NP3Se3 (R3) | r²SCAN, of the electrons alone, at long wavelengths | optical index n 2.796 | birefringence δ 0.297
α-BrNTi | r²SCAN, of the electrons alone, at long wavelengths | optical index n 2.719 | birefringence δ 1.076
Al2Ga3O12Sc3 (Ia-3d) | r²SCAN, of the electrons alone, at long wavelengths | optical index n 1.994 | birefringence δ 0.000
KNa(N3)2 (P4/nbm) | r²SCAN, of the electrons alone, at long wavelengths | optical index n 1.608 | birefringence δ 0.253
LiAl(CN2)2 (Pbcn) | r²SCAN, of the electrons alone, at long wavelengths | optical index n 1.864 | birefringence δ 0.527
CuDy3GeSe7 (P63) | r²SCAN, of the electrons alone, at long wavelengths | optical index n 2.910 | birefringence δ 0.030
AgNbO3 (C2/m) | r²SCAN, of the electrons alone, at long wavelengths | optical index n 2.171 | birefringence δ 0.211
LaPtSb (F-43m) | r²SCAN, of the electrons alone, at long wavelengths | optical index n 4.500 | birefringence δ 0.000
AcCsF6Li2 (Fm-3m) | r²SCAN, of the electrons alone, at long wavelengths | optical index n 1.627 | birefringence δ 0.000
Ba8Hf7O24Ti (P4mm) | r²SCAN, of the electrons alone, at long wavelengths | optical index n 2.108 | birefringence δ 0.016
GeO5Sb2 (C2/c) | PBEsol, of the electrons alone, at long wavelengths | optical index n 1.991 | birefringence δ 0.234
BiAuO2 (C2/m) | r²SCAN, of the electrons alone, at long wavelengths | optical index n 2.627 | birefringence δ 0.272
TlBa2AgTe4 (I-42m) | r²SCAN, of the electrons alone | optical index n 3.169 | birefringence δ 0.391
Ca2PdTiO6 (P21/c) | r²SCAN, of the electrons alone, at long wavelengths | optical index n 2.805 | birefringence δ 0.083
O8RbS2Sc (P-3) | r²SCAN, of the electrons alone, at long wavelengths | optical index n 1.591 | birefringence δ 0.034 [expt.: O8RbS2Sc (phase not stated): refractive index = 1.55 (single crystal, at 589 nm, greatest principal value)]
Cs2Mo3O10 (C2/c) | r²SCAN, of the electrons alone, at long wavelengths | optical index n 1.734 | birefringence δ 0.084
Cl2F4GeRb2 (I4/mmm) | r²SCAN, of the electrons alone, at long wavelengths | optical index n 1.510 | birefringence δ 0.055
BaCl2 (P4/nmm) | r²SCAN, of the electrons alone, at long wavelengths | optical index n 1.735 | birefringence δ 0.024 [expt.: BaCl2 (α, Pnma): refractive index = 1.736]
HfLi2O6W (R3) | r²SCAN, of the electrons alone, at long wavelengths | optical index n 2.174 | birefringence δ 0.028
AlLiS4Si (I-4) | r²SCAN, of the electrons alone, at long wavelengths | optical index n 2.057 | birefringence δ 0.026
O5Sr3 (C2/m) | r²SCAN, of the electrons alone, at long wavelengths | optical index n 1.799 | birefringence δ 0.074
F7HfIn (Amm2) | r²SCAN, of the electrons alone, at long wavelengths | optical index n 1.455 | birefringence δ 0.062
As2Au3Cs3 (R-3m) | r²SCAN, of the electrons alone, at long wavelengths | optical index n 2.614 | birefringence δ 0.349
Cu2GeS3 (Cmc21) | r²SCAN, of the electrons alone | optical index n 3.197 | birefringence δ 0.213